First-principles data

When InGa2Al3N6 (Cm) is calculated with PET-OMAD-S (machine-learned potential), the unit cell volume is 276.8 Å³ and the number of atoms in the cell is 24.
We ran EAM (force field) on CuAl7 (Fm-3m) and found that its unit cell volume is 512.7 Å³ and its number of atoms in the cell is 32.
We ran MEAM (force field) on WNi7 (Fm-3m) and found that its unit cell volume is 366.1 Å³ and its number of formula units Z is 4.
We ran r2SCAN on Sc2NiAu (Fm-3m) and found that its unit cell volume (Z = 4) is 281.8 Å³ and its volume per atom is 17.61 Å³.
We ran r2SCAN on YScIn2N4 (I4/mmm) and found that its unit cell volume is 206.2 Å³ and its number of formula units Z is 2.
We ran r2SCAN on Hf3SnO8 (I-42m) and found that its unit cell volume (24 atoms) is 267.8 Å³.
When GeSi3 (P-6m2) is calculated with r2SCAN, the unit cell volume is 165.8 Å³ and the number of formula units Z is 2.
When K2NaGaH6 (Fm-3m) is calculated with r²SCANh, the unit cell volume (Z = 4) is 521.2 Å³ and the volume per atom is 13.03 Å³.
When La3YPtCu3 (Pmm2) is calculated with vdW-DF2, the unit cell volume (Z = 1) is 207.8 Å³ and the volume per atom is 25.97 Å³.
We ran r2SCAN on La3Pd4Ga7 (Immm) and found that its unit cell volume (Z = 2) is 546.3 Å³.
When In2TiS5 (C2/m) is calculated with r²SCAN+rVV10, the unit cell volume (Z = 4) is 703.4 Å³.
When NbPbAs (P4/nmm) is calculated with LAK, the unit cell volume is 134.9 Å³ and the number of atoms in the cell is 6.